Calculated properties

compound & space group & method & remark & result \\
\hline
Mn1 Pb1 Sn1 & Ima2 & GGA-PBEsol & - & unit cell volume 245.1 Å³; number of atoms in the cell 12; volume per atom 20.43 Å³ \\
Cd1 Sn8 & I4/mmm & SevenNet-0 (machine-learned potential) & doubtful: it relaxed to a cell whose proportions differ from the given one's by over 8% & unit cell volume 496.5 Å³; number of formula units Z 2 \\
C4H9NO2S & P-1 & r²SCAN+D3(BJ) & doubtful: the cell isn't fully relaxed & unit cell volume (34 atoms) 288.3 Å³; volume per atom 8.481 Å³ \\
Ga2 P1 Sb1 & P-4m2 & PET-OMAD-S (machine-learned potential) & - & unit cell volume 96.03 Å³; number of formula units Z 1 \\
As2 Cu2 Li1 Y1 & P-3m1 & r²SCAN & - & unit cell volume 98.34 Å³; number of formula units Z 1 \\
W2CSi & R-3m & LDA & - & unit cell volume (hexagonal axes) 149.5 Å³; number of formula units Z 3 \\
Fe2Ni5Ga & Fmmm & r²SCAN & - & unit cell volume 357.4 Å³; number of atoms in the cell 32 \\
Al1 In3 Sb4 & Pc & PET-OMat-S (machine-learned potential) & - & unit cell volume 557.7 Å³; number of formula units Z 2 \\
cubic CsCdCl3 & Pm-3m & PET-MAD-S 1.6 (machine-learned potential) & - & unit cell volume (Z = 1) 145.1 Å³ \\
Cd1 Mg1 O3 Zn1 & Cm & SevenNet-l3i5 (machine-learned potential) & - & unit cell volume 329.6 Å³; number of atoms in the cell 24 \\
Ge2 Pd2 Ru5 Si2 & P3m1 & PET-OMat-S (machine-learned potential) & - & unit cell volume (11 atoms) 164.9 Å³ \\
Lu1 Os1 Te4 Tm4 & P-1 & r²SCAN+rVV10 & - & unit cell volume (Z = 2) 550.4 Å³ \\
Li2 N2 Ti1 & P4_2/nmc & r²SCAN & - & unit cell volume (10 atoms) 100.8 Å³ \\
Ag1 Br1 Se1 Tl2 & Pnma & HSE06+D3 & - & unit cell volume (Z = 4) 573.2 Å³; volume per atom 28.66 Å³ \\
Mg1 Se1 Te2 Zn2 & Imm2 & r²SCAN & - & unit cell volume 335.9 Å³; number of atoms in the cell 12 \\
O4 Os1 Y1 & P2_1 & HSE06 & - & unit cell volume 291.1 Å³; number of formula units Z 4 \\
rocksalt NbC & - & GGA-PBE & - & unit cell volume (8 atoms) 90.07 Å³ \\
Cd2 Mg3 Te6 Zn1 & P31m & PET-OMat-S (machine-learned potential) & - & unit cell volume (12 atoms) 411.0 Å³; volume per atom 34.25 Å³ \\
Al1 As3 I3 Li3 Sc2 & P31m & PET-OMat-S (machine-learned potential) & - & unit cell volume 300.0 Å³; number of formula units Z 1; volume per atom 25.00 Å³ \\
Ni1 O3 Y1 & Pnma & r²SCAN & - & unit cell volume (20 atoms) 210.0 Å³ \\
ZrTiSi4 & F222 & GGA-PBEsol & - & unit cell volume 362.4 Å³; number of atoms in the cell 24; volume per atom 15.10 Å³ \\
monoclinic Li2ZrO3 & C2/c & r²SCAN & - & unit cell volume 242.4 Å³; number of atoms in the cell 24 \\
Ge1 Te2 & Fdd2 & GGA-PBEsol & - & unit cell volume (Z = 24) 2537 Å³ \\
Ca2MnPt3Si4 & P-4m2 & r²SCAN & - & unit cell volume (10 atoms) 173.4 Å³ \\